Simulation summary

Pb4H6Cl10Si4 (space group P-1) by PET-MAD-S 1.6+D3(BJ) (machine-learned potential) => unit cell volume (24 atoms) 615.8 Å³
Bi2In2Sn (space group C2/m) by r2SCAN+rVV10 => unit cell volume 582.4 Å³, number of atoms in the cell 20
AlB2N4Sc (space group P-42m) by SevenNet-l3i5+D3(BJ) (machine-learned potential) => unit cell volume 70.52 Å³, number of formula units Z 1
B4C4Nb7 (space group Immm) by r²SCAN => unit cell volume (30 atoms) 327.9 Å³, volume per atom 10.93 Å³
GeInNi (space group F-43m) by optB88-vdW => unit cell volume (Z = 4) 218.5 Å³
HfO6Sr2Zr (space group P4/mmm) by GGA-PBEsol => unit cell volume 139.3 Å³, number of formula units Z 1
AgCaGaSr (space group F-43m) by DFT-LDA => unit cell volume (16 atoms) 398.5 Å³, volume per atom 24.91 Å³
C7H3F2N (space group P2_1/m) by r2SCAN+D3(BJ) => unit cell volume (Z = 2) 293.4 Å³
CuSnOS (space group P4/nmm) by rev-vdW-DF2 => unit cell volume (Z = 2) 159.1 Å³
ordered Ba0.25Ca0.75S (space group Cmmm) by GGA-PBEsol => unit cell volume (16 atoms) 398.3 Å³
Au3NbPd4 (space group I4/mmm) by GGA-PBEsol => unit cell volume (Z = 2) 251.3 Å³
ClF2La (space group R-3m) by PBEsol+D3 => unit cell volume (hexagonal axes, Z = 6) 429.0 Å³, volume per atom 17.87 Å³